Calculations on Mn$_2$Rh$_3$TiTe$_3$ (Imm2) with r2SCAN+rVV10 yield a formation enthalpy of -0.61 eV per atom.

With r2SCAN+rVV10, we obtain for CsMn2AsPo (C2/m) a formation enthalpy of -0.68 eV per atom.

Calculations on NbON (C2/m) with r2SCAN yield a formation enthalpy of -1.93 eV per atom.

With PBEsol, we obtain for MgRh$_4$Al$_3$ (P4/mmm) a formation enthalpy of -0.97 eV per atom.

Calculations on Hg$_2$SeS (P-4m2) with r2SCAN+rVV10 yield a formation enthalpy of -0.21 eV per atom.

With PBE, we obtain for Zn2Al3F13 (R-3m) a formation enthalpy of -3.07 eV per atom.

With r2SCAN+rVV10, we obtain for KBiSe$_2$ (Fdd2) a formation enthalpy of -0.86 eV per atom.

With PBE, we obtain for In$_2$GaN$_3$ (P3m1) (remark: doubtful: it includes the strain energy of another functional's geometry) a formation enthalpy of 0.01 eV per atom.

Calculations on CsNaTiO3 (Cmcm) with r2SCAN+rVV10 yield a formation enthalpy of -2.70 eV per atom.

With r2SCAN, we obtain for LaRe2Si2 (I4/mmm) a formation enthalpy of -0.46 eV per atom.

With PBE, we obtain for LiSbS$_2$ (R-3m) a formation enthalpy of -0.66 eV per atom.

Calculations on AuNbI$_6$ (Cc) with r2SCAN+rVV10 yield a formation enthalpy of -0.38 eV per atom.

Calculations on ZnGeAsP (Pmc2$_1$) with HSE06 yield a formation enthalpy of -0.21 eV per atom.

Calculations on BaSr$_3$CaO$_5$ (I4mm) with r2SCAN+rVV10 yield a formation enthalpy of -2.98 eV per atom.

With PBE, we obtain for CrMnPt$_2$ (I4/mmm) a formation enthalpy of -0.41 eV per atom.

With PBE+D3, we obtain for HgZnTe2 (R3m) (remark: doubtful: it includes the strain energy of another functional's geometry) a formation enthalpy of -0.24 eV per atom.

With r2SCAN, we obtain for K$_5$Na$_7$O$_6$ (C2) a formation enthalpy of -1.22 eV per atom.

With r2SCAN+rVV10, we obtain for KLi$_3$TiS$_4$ (P-43m) a formation enthalpy of -1.52 eV per atom.

Calculations on Sr3CaS4 (Pm-3m) with PET-OMAD-S (machine-learned potential) yield a formation enthalpy of -2.19 eV per atom.

Calculations on TiCoB (P-62m) with r2SCAN yield a formation enthalpy of -0.68 eV per atom.

Calculations on K2CaSc2S5 (Cm) with r2SCAN+rVV10 yield a formation enthalpy of -2.06 eV per atom.

With r2SCAN, we obtain for SrCa$_2$Tl$_3$ (P4/mmm) a formation enthalpy of -0.52 eV per atom.

With r2SCAN+U, we obtain for V$_5$O$_6$ (C2/m) a formation enthalpy of -2.29 eV per atom.

With r2SCAN+U, we obtain for Ra$_2$BiCoO$_6$ (I4/mmm) a formation enthalpy of -1.92 eV per atom.

With r2SCAN+rVV10, we obtain for BaRuIrAs$_2$ (I-4m2) a formation enthalpy of -0.81 eV per atom.

With HSE06, we obtain for SrCaCu$_2$P$_2$ (P-3m1) a formation enthalpy of -0.95 eV per atom.

With r2SCAN+rVV10, we obtain for NdY$_2$O$_3$Br$_3$ (P-3m1) a formation enthalpy of -3.20 eV per atom.

With r2SCAN, we obtain for Co$_4$P (P2$_1$3) a formation enthalpy of -0.14 eV per atom.

With r2SCAN, we obtain for Ba$_2$PN$_3$ (Cmcm) a formation enthalpy of -1.01 eV per atom.

Calculations on Cs$_2$Hg$_2$CdTe$_4$ (Ibam) with r2SCAN+rVV10 yield a formation enthalpy of -0.71 eV per atom.

Calculations on BiRuO$_3$ (R3c) with PBEsol yield a formation enthalpy of -1.04 eV per atom.

Calculations on Sb2GaP2As (I-4m2) with PET-OMAD-S (machine-learned potential) yield a formation enthalpy of 0.17 eV per atom.